Calculated properties

crystal  symmetry  theory  free-carrier plasma frequency [eV]  root-mean-square Fermi velocity [×10⁵ m/s]  interconnect figure of merit ρλ [×10⁻¹⁶ Ω m²]  plasma frequency along the direction where it is lowest [eV]  ω_p,max [eV]  product of resistivity and electron mean free path along the most favourable axis [×10⁻¹⁶ Ω m²]
Ba₃AgGa  C2/m  DFT-r2SCAN  1.27  1.86  61.4  0.82  1.53  42.2